formula, symmetry, system, functional, remark, result
Na2TiFCl4, P4/mmm, -, SevenNet-l3i5 (machine-learned potential), without LO-TO splitting, maximum zone-center phonon frequency (no LO-TO splitting) 572 cm⁻¹
barium strontium titanium oxide BaSr2TiO5, P4/ncc, -, r²SCAN, -, volumetric mass density 5.12 g/cm3; energy relative to the most stable decomposition products 19 meV per atom; cohesive energy 5.95 eV/atom
rubidium scandium oxide RbScO2, R-3m, -, r²SCAN, -, mean atoms-in-molecules (AIM) charge on Rb 0.81 e; mean atoms-in-molecules (AIM) charge on Sc 2.07 e; mean atoms-in-molecules (AIM) charge on O -1.44 e
Lu3Ru2Zn4 intermetallic, C2/m, at the lattice parameters of La3Ru2Zn4, SG4, -, mean density of states in a window of roughly ±0.2 eV centred on E_F 0.588 states/eV per atom
scandium vanadium oxide Sc7V9O24, P1, -, "HSE06, on the structure from r2SCAN+U", -, electronic dielectric constant 4.49
MnCoNi4 intermetallic, Pmm2, P = 10 GPa, GGA-PBEsol, -, lowest Γ-point phonon frequency excluding acoustic modes (imaginary reported as negative) 115.1 cm⁻¹
C9H10N4O4, P-1, -, r2SCAN+rVV10, -, bulk modulus K 14 GPa
amorphous Sb40As21Si9Se30, -, -, r2SCAN+rVV10, a learned potential made the glass, specific heat capacity in the harmonic approximation at 500 K 0.269 kJ/(kg K); specific heat capacity in the harmonic approximation at 600 K 0.271 kJ/(kg K)
PdCuGa, C2/m, -, r²SCAN, -, mean atoms-in-molecules (AIM) charge on Pd -0.52 e; mean atoms-in-molecules (AIM) charge on Cu 0.06 e; mean atoms-in-molecules (AIM) charge on Ga 0.46 e
C6H4Cl3CsN2O3, P21/m, -, r2SCAN+rVV10 shifted to the HSE06 gap, -, direct absorption onset at α = 1 μm⁻¹ 4.46 eV; calculated optical absorption onset relative to E_g 0.00 eV; direct absorption onset at α = 10 μm⁻¹ 4.83 eV; α_direct at λ = 589 nm 0.00 per μm; theoretical maximum power conversion efficiency of a 0.5 μm thick solar cell from direct absorption 0.0 %
HoAs (100) [Fm-3m] deposited on ZnS (110) [F-43m], -, -, r2SCAN+rVV10 with HSE06 band edges, this method failed a lab check: a barrier's change between two metals on one substrate; 4f levels left out, electron Schottky barrier 1.47 eV; hole Schottky barrier 1.94 eV
rhodium hafnium germanide Rh2HfGe, Cmcm, -, r²SCAN, -, EFG V_zz (Ge) 6.96 ×10²¹ V/m²; (V_xx − V_yy)/V_zz at the Ge site 0.82; magnitude of e²qQ/h at the Ge site 33.0 MHz; highest nuclear quadrupole resonance frequency of germanium 5.18 MHz